Pa2PoO7 (R-3m); r2SCAN; nearest neighbours (Pa–O) 2.09 Å; nearest neighbours (Po–O) 2.32 Å
Sc6Ru5Pt (Immm), 99Ru nuclear gamma resonance (NGR) spectrum; r2SCAN; mean isomer shift against Ru metal -0.14 mm/s
MgCr3Fe2O8 (R3m), neutral iron vacancy (V_Fe) (4-fold site), 28-atom supercell, referenced to the pure elements; r2SCAN (remark: doubtful: the reference from which the result counts may be unsound); defect formation energy 2.24 eV
half-Heusler MnNiSb (F-43m); r2SCAN; energy of formation -0.38 eV/atom
LiCaCrF6 (P312); r2SCAN with spin–orbit coupling; magnetic anisotropy constant 0.021 MJ/m³; magnetic anisotropy energy 0.014 meV per magnetic atom; spin magnetisation 0.32 T
pyrochlore Y2Hf2O7 (Fd-3m), n-type carriers; r2SCAN with spin–orbit coupling; Seebeck coefficient at 600 K (doping 1e+18 per cm³) -538 μV/K; Seebeck coefficient at 600 K (doping 1e+19 per cm³) -341 μV/K; Seebeck coefficient at 600 K (doping 1e+20 per cm³) -160 μV/K; Seebeck coefficient at 600 K (doping 1e+21 per cm³) -45 μV/K
Mg3MoN4 (Pmn2_1); r2SCAN; density 3.66 g/cm³; energy above competing phases -79 meV/atom; cohesive energy 4.74 eV/atom
Ca3PbSe4 (Pmmm); HSE06; calculated smallest direct gap 2.583 eV
Li2CuVO4 (Pmn2_1); HSE06; highest vibration at Γ, without the longitudinal shift, in HSE06 832 cm⁻¹; strength of the strongest infrared line in HSE06 1433 km/mol per formula unit; strength per volume of all the infrared lines in HSE06 58.62 km/mol per Å³; share of the strongest infrared line in the strength of all, in HSE06 28 %; frequency of the strongest infrared line in HSE06 772 cm⁻¹
La4ZnSi (F-43m); r2SCAN; volume 30.8 Å³/atom
Sc5Hf3 (Pmm2); r2SCAN; net moment 0.01 μB/atom
PtInTe (Pca2_1); r2SCAN; colour CIELAB (L*) 75; colour CIELAB (a*) -4; colour CIELAB (b*) -1; colour CIELAB (C*) 4
CsAlGeSe3 (Cmcm); r2SCAN+rVV10; electron density of states mass 1.1 m_e; effective density of conduction states at 300 K 2.8e+19 per cm³; distance to the next conduction band 0.42 eV; hole mass 0.37 m_e; hole density of states mass 0.79 m_e; effective density of valence states at 300 K 1.8e+19 per cm³
Au2PdGa (Fmmm); r2SCAN; resistivity times mean free path along worst axis 17.2 ×10⁻¹⁶ Ω m²
cubic perovskite SrSiO3, substitutional europium impurity at the strontium site (Eu_Sr); r2SCAN with HSE06 band edges; zero phonon line (hole capture at charge 0) 3.31 eV; relaxation energy (hole capture at charge 0) 0.77 eV; mean phonon energy (hole capture at charge 0) 76 meV; lower bound on the Huang Rhys factor (hole capture at charge 0) 10.1; classical barrier to nonradiative capture (hole capture at charge 0) 2.11 eV; emission peak if radiative (hole capture at charge 0) 2.54 eV
Zn7P10 (Fdd2), substitutional arsenic impurity at the phosphorus site (As_P), Wyckoff site 16b, x = 0.08, y = 0.25, z = 0.21, growth conditions minimizing the defect formation energy; r2SCAN with HSE06 band edges (remark: Its formation energy is below zero at every Fermi level, so either the crystal takes up this defect in bulk, or a competing phase that would limit it isn't listed); formation energy with Fermi level at valence band top (charge 0) -0.11 eV
Cu2SiS3 (Cmc2_1); r2SCAN; calculated non-polar reference's band gap 1.36 eV
CsNO2 (P3_121); r2SCAN; energy above hull 0.0 meV/atom; cohesive energy 3.78 eV/atom; density 3.70 g/cm³; vs experimental value: CsNO2 (cubic, Pm-3m): density 3.5 g/cm³
Rh2PdIn3 (P4/mmm); r2SCAN; energy of formation -0.53 eV/atom
Ge0.35Sb0.34Se0.31 glass; r2SCAN with HSE06's shift (remark: a learned potential made the glass); refractive index at 1550 nm 4.620
Y2Mn2Zn15 (R-3m); r2SCAN; nearest neighbours (Mn–Mn) 2.53 Å; nearest neighbours (Zn–Zn) 2.55 Å; nearest neighbours (Y–Zn) 3.15 Å
LaCr4Se8 (R-3m), temp. 300 K; r2SCAN; frequency below which heat is carried (50%) 41 cm-1; frequency below which heat is carried (90%) 92 cm-1
Y2RhPd (P4/mmm); r2SCAN; field gradient Vzz (Y) -1.90 ×10²¹ V/m²; field gradient's asymmetry (Y) 0.34; field gradient Vzz (Rh) -1.77 ×10²¹ V/m²; field gradient's asymmetry (Rh) 0.00; field gradient Vzz (Pd) 0.93 ×10²¹ V/m²; field gradient's asymmetry (Pd) 0.00
CrNb4S8 (P63/mmc), (0001) surface, ending in half a plane of Cr over 4 S; r2SCAN; surface energy 0.64 J/m2